TaZrN3 (space group Pnma, No. 62)
functional: r2SCAN meta-GGA
VB1–VB2 splitting: 0.59 eV

TiO2(B) (space group C2/m)
functional: r2SCAN meta-GGA
static k value: 30.0
experimental value: TiO2 (tetragonal): static permittivity = 100 (at 1 MHz)

NbTaHf2Ge2 (space group Immm, No. 71), +1.5% [001]/[010] shear strain
functional: r2SCAN meta-GGA
DOS near E_F (about ±0.2 eV): 0.404 states/eV per atom
strain energy per atom: 1.065 meV atom⁻¹
τ_shear: 1.244 GPa

PtPd4La (space group Cmmm, No. 65)
functional: r2SCAN+SOC
DOS near E_F (about ±0.2 eV): 0.696 states/eV per atom

TiSc2FeO6 (space group P1, No. 1)
functional: r2SCAN+U
elastic modulus c44: 60.1 GPa
elastic modulus c55: 75.0 GPa
elastic modulus c66: 79.0 GPa
elastic modulus c14: 3.1 GPa
elastic modulus c15: 0.3 GPa
elastic modulus c16: 5.9 GPa

HgZnAg8Sr2 (space group P-6m2, No. 187)
functional: DFT (PBEsol)
E_form: -0.20 eV per atom

AuCoSe2 (space group R-3m, No. 166)
functional: r2SCAN meta-GGA
elastic modulus c11: 135 GPa
elastic modulus c12: 44.9 GPa
elastic modulus c13: 59.7 GPa
elastic modulus c33: 307 GPa
elastic modulus c44: 15.9 GPa
elastic modulus c14: 0.5 GPa

Zn2CaAs2 (space group P-3m1, No. 164)
functional: HSE06 hybrid DFT
computed minimum direct energy gap: 1.29 eV
computed E_g^SOC: 1.18 eV

Sn3Y4Si5 (space group C2, No. 5)
functional: optPBE-vdW
DOS near E_F (about ±0.4 eV): 0.427 states/eV per atom

VHfTe4 (space group P2/m, No. 10)
functional: r2SCAN+rVV10
on-site magnetic moment m_V: 1.74 μ_B

Cu3Pt4Mn (space group R-3m, No. 166)
functional: r2SCAN meta-GGA
volume: 14.0 Å^3/atom

Fm-3m KCl(100) on a F-43m TbNiSb(100) substrate
functional: r2SCAN+rVV10
interfacial work of separation: 0.715 J m-2
shortest film–substrate distance: 2.70 Å
dipole potential step across the interface: -2.36 eV

AlAgSeS(101) surface (space group I212121, No. 24), Se termination above Al, from the bulk band edges
functional: r2SCAN meta-GGA
surface electron affinity χ: 4.10 eV

YSnSi (space group Cmcm), spin-orbit: if heavy
functional: the bands' velocities (r2SCAN, with PBEsol's spin-orbit correction)
r²SCAN intraband plasma frequency with spin-orbit coupling correction, if any: 5.15 eV

Ag2FeSnS4 (space group I-42m)
functional: r2SCAN meta-GGA
single-axis rms displacement u_rms (Ag, 0 K): 0.056 Å
single-axis rms displacement u_rms (Fe, 0 K): 0.050 Å
single-axis rms displacement u_rms (Sn, 0 K): 0.041 Å
single-axis rms displacement u_rms (S, 0 K): 0.055 Å

Bi4In6Ba (space group P-6m2, No. 187)
functional: r2SCAN+rVV10
E_form: -0.15 eV per atom

Ag3RbSe2 (space group C2/m, No. 12)
functional: r2SCAN shifted to the HSE06 gap
n(0): 2.73
high-frequency dielectric constant: 7.45
589 nm refractive index: 2.85
birefringence in the long-wavelength limit: 0.081
birefringence at a wavelength of 589 nm: 0.272
direct absorption onset at α = 1 μm⁻¹: 0.92 eV

U2As (space group P21/m, No. 11)
functional: r2SCAN meta-GGA
maximum ρλ over the transport axes: 39.8 ×10⁻¹⁶ Ω m²
degree of spin polarization of the current: -2 %

K4GeO4 (potassium orthogermanate) (space group P-1, No. 2)
functional: r2SCAN meta-GGA
wavenumber of the highest-lying longitudinal polar phonon: 733 cm^-1

Cu2NiSn (space group Pmmn)
functional: r2SCAN meta-GGA
density of states at the Fermi level with spin-orbit coupling: 0.39 per eV per atom

BiSb2 (space group P-3m1, No. 164)
functional: r2SCAN+rVV10
number of 6s electrons per bismuth atom in filled states: 1.9
centre of gravity of the occupied Bi 6s states with respect to the Fermi energy: -11.16 eV
number of 6p electrons per bismuth atom in filled states: 3.1
centre of gravity of the occupied Bi 6p states with respect to the Fermi energy: -3.09 eV
number of 5s electrons per antimony atom in filled states: 1.8
centre of gravity of the occupied Sb 5s states with respect to the Fermi energy: -9.34 eV

PtRhMnSc (space group F-43m, No. 216)
functional: r2SCAN meta-GGA
intensity reflection coefficient at 450 nm: 38 %
intensity reflection coefficient at 550 nm: 46 %
intensity reflection coefficient at 633 nm: 55 %
intensity reflection coefficient at 650 nm: 57 %

α-gold monoselenide
functional: HSE06 + SOC
Seebeck coefficient at zero doping and 300 K with 1/τ(E) ∝ DOS(E): -16 μV/K
Seebeck coefficient at zero doping and 600 K with 1/τ(E) ∝ DOS(E): -20 μV/K
Seebeck coefficient at zero doping and 900 K with 1/τ(E) ∝ DOS(E): -19 μV/K

HgGaSbTe (space group R3m)
functional: r2SCAN+rVV10
centre of gravity of the occupied Sb 5s states with respect to the Fermi energy: -9.66 eV
number of 5p electrons per antimony atom in filled states: 3.5
centre of gravity of the occupied Sb 5p states with respect to the Fermi energy: -2.88 eV
number of 5s electrons per tellurium atom in filled states: 1.8
centre of gravity of the occupied Te 5s states with respect to the Fermi energy: -11.49 eV
number of 5p electrons per tellurium atom in filled states: 4.7